Simulation summary

Tl2KCsCl8 in I-4 | r2SCAN+rVV10 | electron effective mass 0.86 electron masses
NbZnO3F in C2/m | r2SCAN | electron effective mass 3.00 electron masses
TiCu2MgO4 in I-4 | PBEsol (remark: doubtful: the gap is so narrow that the bands may be inverted) | electron effective mass 0.50 electron masses
C16H12N8Se2 in P-1, at 3 GPa | LDA (remark: doubtful) | electron effective mass 4.65 electron masses